Task: estimate the HSE06 result for interstitial F in amorphous Nb2O5 (remark: this method missed its lab check; a learned potential made the glass).
Answer: σ[ε_vert(0→-1) − E_VBM] over sites 0.19 eV

Task: estimate the HSE06 result for Ta on Ga's site in amorphous Ga2O3 (remark: this method missed its lab check; a learned potential made the glass).
Answer: σ[ε_vert(+1→+2) − E_VBM] over sites 0.26 eV and σ[ε_vert(0→+1) − E_VBM] over sites 0.54 eV

Q: What does HSE06 give for the point defect Pt_{Si} in a-Si₄₀N₄₀O₂₀ (remark: this method missed its lab check in oxides; a learned potential made the glass; only 3 of 6 sites gave a value; often inside a band)?
A: The σ[ε_vert(0→+1) − E_VBM] over sites is 0.17 eV.

Q: What does HSE06 give for the point defect Y_{Ta} in a-Ta₂₈.₅₇O₇₁.₄₃ (remark: this method missed its lab check; a learned potential made the glass)?
A: The σ[ε_vert(-1→-2) − E_VBM] over sites is 0.44 eV.

Q: What does HSE06 give for Ca on Zr's site in amorphous ZrO2 (remark: this method missed its lab check; a learned potential made the glass)?
A: The σ[ε_vert(-1→-2) − E_VBM] over sites is 0.33 eV.

Q: What does HSE06 give for the point defect H_{O} in a-Si₃₆.₃₆N₁₈.₁₈O₄₅.₄₅ (remark: this method missed its lab check in oxides; a learned potential made the glass; HSE06 spreads holes too much in silica; only 3 of 6 sites gave a value)?
A: The σ[ε_vert(+1→0) − E_VBM] over sites is 0.47 eV.

Task: estimate the HSE06 result for V on Si's site in amorphous Si3N4 (remark: this method missed its lab check in oxides; a learned potential made the glass; only 3 of 6 sites gave a value).
Answer: σ[ε_vert(0→+1) − E_VBM] over sites 0.54 eV

Task: estimate the HSE06 result for Y on Al's site in amorphous Al2O3 (remark: this method missed its lab check; a learned potential made the glass; only 3 of 6 sites gave a value).
Answer: σ[ε_vert(-1→0) − E_VBM] over sites 0.78 eV

Task: estimate the HSE06 result for the point defect Cᵢ in a-Zn₂₀Sn₂₀O₆₀ (remark: this method missed its lab check; a learned potential made the glass; only 3 of 6 sites gave a value; often inside a band).
Answer: σ[ε_vert(+2→+3) − E_VBM] over sites 0.23 eV

Q: What does HSE06 give for the fluorine interstitial (F_i) in amorphous O-In-Ga-Zn (14.3 at.% In, 14.3 at.% Ga and 14.3 at.% Zn, balance O) (remark: this method missed its lab check; a learned potential made the glass; only 3 of 6 sites gave a value; often inside a band)?
A: The σ[ε_vert(0→-1) − E_VBM] over sites is 0.24 eV.

Task: estimate the HSE06 result for the point defect F_{O} in a-Al₂₈.₅₇Mg₁₄.₂₉O₅₇.₁₄ (remark: this method missed its lab check; a learned potential made the glass).
Answer: σ[ε_vert(0→+1) − E_VBM] over sites 0.59 eV

Q: What does HSE06 give for Ge on Si's site in amorphous HfSiO4 (remark: this method missed its lab check; a learned potential made the glass; often inside a band)?
A: The σ[ε_vert(-1→-2) − E_VBM] over sites is 0.57 eV.

Q: What does HSE06 give for W on Sn's site in amorphous SnO2 (remark: this method missed its lab check; a learned potential made the glass)?
A: The σ[ε_vert(+1→+2) − E_VBM] over sites is 0.38 eV.